compound & space group & system & measured & functional & remark & result \\
\hline
amorphous (SiO2)0.864(Na2O)0.136 & - & - & - & r²SCAN+rVV10 & a learned potential made the glass; the cells have voids; this method failed its lab check; its conductivities tend to be low & Allen-Feldman thermal conductivity at 100 K 0.453 W m-1 K-1; Allen-Feldman thermal conductivity at 150 K 0.619 W m-1 K-1; Allen-Feldman thermal conductivity at 200 K 0.733 W m-1 K-1; Allen-Feldman thermal conductivity at 250 K 0.815 W m-1 K-1; Allen-Feldman thermal conductivity at 400 K 0.961 W m-1 K-1; Allen-Feldman thermal conductivity at 500 K 1.01 W m-1 K-1 \\
BaAlGaSiSe6 & P1 & - & - & PBEsol+D3 & doubtful & hole effective mass (harmonic mean over directions) 0.967 m_e \\
LaCrO4 & I41/amd & - & - & HSE & - & calculated energy band gap 2.24 eV \\
MnAl2Se2S2 & C2, No. 5 & T = 600 K & - & r²SCAN & - & lattice contribution to the thermal conductivity 3.7 W m-1 K-1; lattice thermal conductivity κ_pure of isotopically pure material 3.7 W m-1 K-1; lattice thermal conductivity at a grain size of 100 nm 2.3 W m-1 K-1; lattice thermal diffusivity (D_lat) 2.2 mm²/s; isochoric heat capacity per unit volume 1.71 MJ/(m³ K); heat-capacity-weighted anharmonic linewidth (% of frequency) 2.2 \\
MgTe & R3m, No. 160 & - & MgTe (β, wurtzite, P63mc): static permittivity = 6.1 & r²SCAN and r²SCAN+rVV10 & - & static relative permittivity 7.2 \\
ordered CaGa0.5Al3.5 & P4mm, No. 99 & - & - & r²SCAN & - & density of states at the Fermi energy 0.30 per eV per atom \\
C6H8Cl2N2O2Zn & Pc, No. 7 & CB electrons & - & HSE06 + spin-orbit coupling & The electrons are so heavy that they may hop rather than move in bands, which the calculation assumes & maximum PF/τ at room temperature 3.8 ×10¹⁰ W/(m K² s); maximum PF/τ at 600 K 2.9 ×10¹⁰ W/(m K² s); maximum PF/τ at 900 K 2.5 ×10¹⁰ W/(m K² s) \\
Fe2CoPd2Ni & P4mm, No. 99 & - & - & MACE-MPA-0 (machine-learned potential) & - & average volume per atom 13.1 Å^3/atom \\